KZr8Ge8Sb4Te4 [Cmmm, #65] / r2SCAN+rVV10 / total magnetic moment 0.00 μB per formula unit
Mg2Pd3Sb4 [I4/mmm, #139] / r2SCAN meta-GGA / total magnetic moment 0.00 μB per formula unit
L21 Ni2MnIn / AM05 / total magnetic moment 4.13 μB per formula unit
Li2HfTeO6 [R3, #146] / r2SCAN meta-GGA / total magnetic moment 0.00 μB per formula unit